Calculated properties

[r2SCAN] AuAgCs₂H₆ (No. 139): average atomic basin volume of cesium from Bader analysis = 37.3 Å³, average atomic basin volume of silver from Bader analysis = 28.7 Å³, average atomic basin volume of gold from Bader analysis = 26.8 Å³, average atomic basin volume of hydrogen from Bader analysis = 9.7 Å³
[r²SCAN+rVV10 shifted to the HSE06 gap] BaS₂ (No. 15): refractive index n (λ → ∞) = 2.17, clamped-ion dielectric permittivity ε(∞) = 4.71, index of refraction n for 589 nm light = 2.28, Δn (long-wavelength limit) = 0.341, refractive-index anisotropy at 589 nm = 0.418, energy at which direct absorption first reaches 1 per micrometre = 2.93 eV